At the MACE-MPA-0 (machine-learned potential) level, Cd2HgZnSe4 in I-4, No. 82 shows a S-wave velocity of the polycrystalline material of 1.598 km/s and a θD^el of 174.7 K.
At the DFT-PBEsol level, Al5GaPN2Sb3 in Cm, No. 8 shows a volume per atom of 19.9 A^3/atom.